Simulation summary

When Ca₂WC₂ (Pnma) is calculated with DFT-r2SCAN, the unit cell volume is 378.0 Å³ and the number of formula units Z is 4.
We ran PET-OMAD-S (machine-learned potential) on KLiZnO₂ (P3m1) and found that its volume of the conventional unit cell (5 atoms) is 62.30 Å³.
When ZrGe3O8 (P2) is calculated with rigid-ion Morse (force field), the cell volume is 121.6 Å³ and the number of atoms in the cell is 12.
We ran MS0 on InAlBP3 (P3m1) and found that its unit cell volume is 115.0 Å³ and its number of formula units Z is 1.
We ran DFT-PBE on gallium antimonide-I and found that its cell volume V is 240.0 Å³ and its number of atoms in the cell is 8.
When SrSnF₆ (Fm3̄m) is calculated with r2SCAN+SOC, the unit-cell volume (Z = 4) is 671.1 Å³.
When Ti₂Co₃Cu (R3̄m) is calculated with SevenNet-l3i5 (machine-learned potential), the volume of the unit cell (hexagonal axes) is 228.3 Å³, the number of formula units Z is 3 and the volume per atom is 12.68 Å³.
When Ca₂Ni₃Ga (C2/m) is calculated with DFT-r2SCAN, the unit cell volume (Z = 6) is 578.5 Å³.